We ran PBE on B2 WMo and found that its conventional cell volume is 31.91 Å³ and its number of formula units Z is 1.

We ran r²SCAN on PbHg2TeO6 (R-3) and found that its unit cell volume (hexagonal axes, 30 atoms) is 435.0 Å³ and its volume per atom is 14.50 Å³.

When trigonal ordered AlTe0.25Se0.5S0.25 (P3m1) is calculated with PBE+D3(BJ), the cell volume (8 atoms) is 200.7 Å³ and the volume per atom is 25.09 Å³.

When orthorhombic CSi4 (Imm2) is calculated with r²SCAN, the volume of the unit cell (20 atoms) is 311.1 Å³ and the volume per atom is 15.56 Å³.

When trigonal ordered Sn0.25Ge0.75 (P3m1) is calculated with PBEsol, the cell volume V is 102.5 Å³ and the number of atoms in the cell is 4.

We ran MACE-MPA-0+D3(BJ) (machine-learned potential) on triclinic Al4Se4BrClI2 (P1) and found that its unit-cell volume is 350.2 Å³ and its number of formula units Z is 1.

We ran r²SCAN on sodalite-type Li4Ga3Si3O12Cl and found that its cell volume (46 atoms) is 613.2 Å³.

When rhombohedral Li3Sc3Nb2C4 (R-3m) is calculated with r²SCAN, the volume of the unit cell (hexagonal axes) is 564.1 Å³, the number of atoms in the cell is 36 and the volume per atom is 15.67 Å³.

When tetragonal ordered Sn0.125Si0.875 (P-4m2) is calculated with r²SCAN, the unit cell volume (8 atoms) is 173.6 Å³ and the volume per atom is 21.70 Å³.

We ran r²SCAN on orthorhombic Li2S2 (Pnma) and found that its unit-cell volume is 317.8 Å³ and its number of formula units Z is 4.

We ran r²SCAN+SOC on Zr2GeC MAX phase and found that its cell volume V is 132.4 Å³ and its number of formula units Z is 2.

When orthorhombic Nb2SnB2 (Pmmn) is calculated with r²SCAN, the unit cell volume is 143.1 Å³, the number of formula units Z is 2 and the volume per atom is 14.31 Å³.

When monoclinic Mg3Si4O10(O2) (Cc) is calculated with r²SCAN+rVV10, the unit-cell volume (76 atoms) is 913.5 Å³.

We ran HSE06 on pyrochlore Cd2Os2O7 and found that its unit-cell volume (88 atoms) is 1056 Å³.

We ran r²SCANh on PdIn7V7O28(SO4) (P1) and found that its conventional cell volume (Z = 1) is 643.2 Å³ and its volume per atom is 13.40 Å³.

When orthorhombic LuZr3 (Pmm2) is calculated with r²SCAN+D3(BJ), the cell volume is 96.24 Å³, the number of atoms in the cell is 4 and the volume per atom is 24.06 Å³.

We ran r²SCAN on tetragonal SrPdZnAsSb (P4/nmm) and found that its conventional cell volume (10 atoms) is 223.0 Å³.

We ran r²SCAN+D4 on monoclinic Ta2VO3(AsO4)3 (Cc) and found that its unit-cell volume is 1086 Å³ and its number of formula units Z is 4.

When rhombohedral ScSbFe2O6 (R3) is calculated with PBEsol (remark: not the ground state), the cell volume V (hexagonal axes, Z = 3) is 335.4 Å³.

When tetragonal KLaZr2O6 (I-42m) is calculated with r²SCAN, the volume of the conventional unit cell (Z = 2) is 277.9 Å³.

We ran PBE on hexagonal RbBr (P63/mmc) and found that its cell volume is 212.6 Å³ and its number of atoms in the cell is 4.

When monoclinic WSiO5 (C2/c) is calculated with r²SCAN, the conventional cell volume (Z = 4) is 352.2 Å³.

When trigonal GaIn2N3 (P3m1) is calculated with MACE-MPA-0 (machine-learned potential), the unit cell volume (12 atoms) is 176.5 Å³.

We ran MACE-MPA-0 (machine-learned potential) on pyrite-type PtAs2 and found that its volume of the unit cell (Z = 4) is 220.6 Å³ and its volume per atom is 18.39 Å³.

We ran PBE+U on orthorhombic TlMnVF7 (Cmcm) and found that its unit cell volume (40 atoms) is 580.0 Å³ and its volume per atom is 14.50 Å³.

When orthorhombic Fe2HfSi2 (Pbcm) is calculated with PBE, the unit-cell volume (20 atoms) is 262.1 Å³ and the volume per atom is 13.11 Å³.

When cubic InAlO3 (Pm-3m) is calculated with revTPSS, the cell volume V is 49.94 Å³, the number of atoms in the cell is 5 and the volume per atom is 9.989 Å³.

When tetragonal Sr2TiTaO5S (P4mm) is calculated with r²SCAN, the volume of the unit cell is 144.9 Å³ and the number of atoms in the cell is 10.

When monoclinic SrPo6Te2 (P21) is calculated with r²SCAN, the cell volume V (54 atoms) is 2080 Å³.

We ran vdW-DF-C09 on orthorhombic ZrSnGe2O8 (C222) and found that its conventional cell volume is 305.7 Å³ and its number of formula units Z is 2.

When cubic TaMo (Pm-3m) is calculated with r²SCAN, the unit cell volume is 33.39 Å³, the number of formula units Z is 1 and the volume per atom is 16.69 Å³.

When ThCr2Si2-type SrCo2Si2 is calculated with PBEsol, the unit-cell volume (10 atoms) is 158.9 Å³.